Calculated properties

## HfGd2O5 (#63)
r²SCAN results
mass density: 7.42 g/cm³
decomposition energy ΔEd (compound minus competing phases): 48 meV atom⁻¹
E_coh: 7.30 eV atom⁻¹

## RaNd2FeO5 (I4/mcm)
r²SCAN results
mass density: 7.92 g/cm³
decomposition energy ΔEd (compound minus competing phases): 57 meV atom⁻¹

## IrCa2SiI (#160)
r²SCAN results
mass density: 5.51 g/cm³
decomposition energy ΔEd (compound minus competing phases): -27 meV atom⁻¹
E_coh: 4.60 eV atom⁻¹
DOS(EF): 0.46 per eV per atom

## Mg3SeO6 (#148)
PBEsol results
mass density: 4.014 g/cm³
mean nearest-neighbour (NN) spacing: 1.878 Å
unit-cell parameter a: 8.396 Å
unit-cell parameter c: 10.08 Å
avg. distance from Se to its 6 NNs: 1.813 Å

## Ag3SrO4 (#223)
r²SCANh results
mass density: 7.15 g/cm³

## CdMg3Te4 (#215)
r²SCAN+rVV10 results
mass density: 4.29 g/cm³
decomposition energy ΔEd (compound minus competing phases): 2 meV atom⁻¹
E_coh: 3.00 eV atom⁻¹

## Cs2P3 (#69)
r²SCAN results
mass density: 3.28 g/cm³
decomposition energy ΔEd (compound minus competing phases): -65 meV atom⁻¹
E_coh: 2.92 eV atom⁻¹

## FeTiH6 (#216)
r²SCAN results
mass density: 3.57 g/cm³
decomposition energy ΔEd (compound minus competing phases): 68 meV atom⁻¹
E_coh: 3.06 eV atom⁻¹

## Pd2AgKF6 (#31)
r²SCAN results
mass density: 5.40 g/cm³
decomposition energy ΔEd (compound minus competing phases): 3 meV atom⁻¹
E_coh: 3.44 eV atom⁻¹

## TiGe2O6 (#136)
r²SCAN results
mass density: 5.50 g/cm³
decomposition energy ΔEd (compound minus competing phases): 34 meV atom⁻¹
E_coh: 5.56 eV atom⁻¹

## Sb2O3 (Ama2)
r²SCAN results
mass density: 4.92 g/cm³
decomposition energy ΔEd (compound minus competing phases): 21 meV atom⁻¹
E_coh: 4.11 eV atom⁻¹
experiment: Sb2O3 (phase not stated): density 5.5 g/cm³, cohesive energy 4.0547 eV per atom (0 K)

## Ca2RbBrCl4 (#140)
r²SCAN+rVV10 results
mass density: 3.01 g/cm³
decomposition energy ΔEd (compound minus competing phases): 56 meV atom⁻¹
E_coh: 4.06 eV atom⁻¹